Formula & Space group & System & Theory & Peak τ-scaled power factor σS²/τ at 300 K [×10¹⁰ W/(m K² s)] & Peak τ-scaled power factor σS²/τ at 600 K [×10¹⁰ W/(m K² s)] & Peak τ-scaled power factor σS²/τ at 900 K [×10¹⁰ W/(m K² s)] \\
\hline
RbNaLi6Si2O8 & C2/m & electrons & r2SCAN + SOC & 3.0 & 8.4 & 15 \\